DFT results

Ga3O4F (Pnnm)
functional: r2SCAN meta-GGA
bulk modulus: 122 GPa

kieserite (MgSO4·H2O), Cl_{O}, 4e site, x = 0, y = 0.88, z = 0.25, in the growth limit that most favours the defect
functional: r²SCAN with HSE06 band edges
formation energy with Fermi level in mid gap: 2.89 eV

InGa4BP6 (#1)
functional: HSE06 hybrid DFT
calculated widest gap near the Fermi level: 1.347 eV
calculated gap between filled and empty levels: 1.347 eV

Pd3Te2 (110)/rhombohedral molybdenum disulfide (0001) stack
functional: r²SCAN+rVV10
remark: this method failed a lab check: work of separation
work of separation: 0.424 J/m²

Heusler Rh2MnSn (#225)
functional: vdW-DF2
formation energy: -0.28 eV per atom

Ni3Ag intermetallic (#221)
functional: rVV10
elastic constant C12: 132.1 GPa
elastic constant C44: 92.39 GPa
largest spin moment on one atom: 0.532 μB
Poisson's ratio (Hill average): 0.319
longitudinal speed of sound in a polycrystal: 5.154 km/s
transverse speed of sound in a polycrystal: 2.660 km/s

NbSe2Br2 (#2)
functional: r²SCAN+rVV10
layer thickness between outermost nuclei: 4.37 Å
layer spacing in the crystal: 6.67 Å
shortest contact between layers: 3.60 Å

HfZr2Au (P4/mmm)
functional: r2SCAN meta-GGA
quadrupole coupling size (Zr): 1.13 MHz
highest NQR line (Zr): 0.340 MHz